First-principles data

Zr9Mo4B (P63/mmc), (10-10) surface, ending in 2 Zr over 2 Zr and B by r²SCAN => surface energy γ 2.00 J m-2
LaSe2 (lanthanum diselenide) (P4/nmm), (111) facet, La termination above Se by r2SCAN+rVV10 => surface energy γ 0.62 J m-2